Computed values

Q: What does r²SCAN give for Sn₄ZnS₅ (space group #139)?
A: The volume of the conventional unit cell (Z = 2) is 496.2 Å³ and the volume per atom is 24.81 Å³.

Q: What does GGA-PBE give for GaBNP (space group #156)?
A: The volume of the conventional unit cell is 48.11 Å³ and the number of formula units Z is 1.

Task: estimate the LDA result for LiYCu4 (space group F-43m).
Answer: volume of the conventional unit cell (Z = 4) 334.7 Å³

Q: What does r²SCAN give for CaMgBe₂H₈ (space group #147)?
A: The volume of the conventional unit cell is 111.5 Å³ and the number of atoms in the cell is 12.

Q: What does r²SCAN give for HfZrCrMo₃ (space group #160)?
A: The volume of the conventional unit cell (hexagonal axes, Z = 3) is 311.1 Å³.

Q: What does r²SCAN give for HfZr₂NbS₈ (space group #139)?
A: The volume of the conventional unit cell (24 atoms) is 474.1 Å³.

Task: estimate the r²SCAN result for Ta2W5 (space group I4/mmm).
Answer: volume of the conventional unit cell 230.1 Å³ and number of atoms in the cell 14

Q: What does r²SCAN give for InGaF₆ (space group #148)?
A: The volume of the conventional unit cell (hexagonal axes) is 311.3 Å³ and the number of formula units Z is 3.

Q: What does AM05 give for In₃AlP₄ (space group #25)?
A: The volume of the conventional unit cell (8 atoms) is 192.9 Å³.

Q: What does BEEF-vdW give for Se (selenium) (space group #20) (remark: doubtful: it relaxed to a cell whose proportions differ from the given one's by over 8%)?
A: The volume of the conventional unit cell is 302.7 Å³ and the number of atoms in the cell is 8.

Task: estimate the MACE-MPA-0+D3(BJ) (machine-learned potential) result for HfSe2 (space group Pca21).
Answer: volume of the conventional unit cell (12 atoms) 264.1 Å³

Q: What does r²SCAN give for Hf₂AlSi (space group #11)?
A: The volume of the conventional unit cell is 143.9 Å³, the number of atoms in the cell is 8 and the volume per atom is 17.99 Å³.

Task: estimate the r²SCAN result for Nb₂F₉ (space group #5).
Answer: volume of the conventional unit cell (22 atoms) 354.0 Å³

Task: estimate the LDA result for Ca₂PbSb₂ (space group #71).
Answer: volume of the conventional unit cell (10 atoms) 283.0 Å³

Q: What does r²SCAN give for SrCa₅Mg₆ (space group #65)?
A: The volume of the conventional unit cell is 774.2 Å³ and the number of atoms in the cell is 24.

Task: estimate the r2SCAN+rVV10 result for Y₄TeSe₃ (space group #221).
Answer: volume of the conventional unit cell 200.5 Å³ and number of formula units Z 1